Computed values

Nb2N (space group Pnnm)
functional: r2SCAN
calculated Eg: 0.00 eV
experiment: Nb2N (phase not stated): band gap 0 eV (a metal, no gap)

Ga2Se3O9 (space group P6_3/m)
functional: r2SCAN
E_above_hull: 0.0 meV atom⁻¹
crystal binding energy relative to isolated atoms: 4.01 eV per atom
ρ: 3.49 g/cc

C11H13ClN2O2 (space group P2_1), self-localized electron
functional: r2SCAN+rVV10
remark: the carrier may be free
polaron binding energy: 0.17 eV
trap level below the conduction band edge: 0.47 eV
strain energy of the distorted lattice: 0.30 eV

rutile SnO2, indium-nitrogen pair (InSn–NO)
functional: HSE06
remark: In_Sn–N_O(+4) may not be converged; shallow levels aren't counted
upper limit of the stable charge-state range: 4 e

AgLaBaTe2S (space group Cmcm)
functional: r2SCAN+rVV10 shifted to the HSE06 gap
refractive index in the long-wavelength limit: 2.70
high-frequency relative permittivity: 7.28
RI at 589 nm: 3.05
long-wavelength refractive-index anisotropy: 0.061
birefringence at a wavelength of 589 nm: 0.132
photon energy at which the direct absorption coefficient reaches 1 μm⁻¹: 2.23 eV

Fe2Ni2Pd3 (space group C2/m)
functional: r2SCAN
principal EFG component Vzz at the Fe site: -1.06 ×10²¹ V/m²
Fe-site field-gradient asymmetry parameter: 0.48
principal EFG component Vzz at the Ni site: -2.45 ×10²¹ V/m²
Ni-site field-gradient asymmetry parameter: 0.23
Ni quadrupolar coupling constant CQ (absolute value): 9.58 MHz
frequency of the uppermost Ni NQR line: 4.83 MHz

K3PO3S (space group R3c)
functional: r2SCAN shifted to the HSE06 gap
ordinary index no at 589 nm (E ⊥ c): 1.64
refractive index at 589 nm for light polarized along c: 1.71

cubic In2O3, carbon-vacancy pair (CO–VO)
functional: PBE0
remark: C_O–v_O(+8) may not be converged; the host may rearrange around C_O–v_O(+8); C_O(+6) may not be converged
binding energy for (C_O-V_O)[8+] formed from C_O[6+] + V_O[2+] (> 0 is attractive): -2.73 eV